Calculated properties

[r2SCAN+U] NiFeTa4O12 (Cmmm): E_f = -2.8 eV atom⁻¹
[r2SCAN] Sc2ZnIn (P4/mmm): E_f = -0.5 eV atom⁻¹
[SevenNet-0 (machine-learned potential)] TiAgPtAl (I-4m2): E_f = -0.6 eV atom⁻¹
[r2SCAN] W4Fe2Ge (Cmmm): E_f = 0.1 eV atom⁻¹
[r2SCAN] Sc4Co3Al16 (P4/mmm): E_f = -0.5 eV atom⁻¹
[r2SCAN+rVV10] Ac5GaTe8 (I-4): E_f = -1.7 eV atom⁻¹
[TM] LiKSO4 (I-4): E_f = -1.9 eV atom⁻¹
[r2SCAN+U] ferrotapiolite (FeTa2O6): E_f = -2.9 eV atom⁻¹
[r2SCAN] MgFe2RuC (P4/mmm): E_f = 0.1 eV atom⁻¹
[r2SCAN] CuAuGaAlTe4 (I-4): E_f = -0.3 eV atom⁻¹
[r2SCAN+rVV10] C6H4N4S3 (P2_1/c): E_f = 0.2 eV atom⁻¹
[r2SCAN] Na2AgTlBr6 (R3): E_f = -1.2 eV atom⁻¹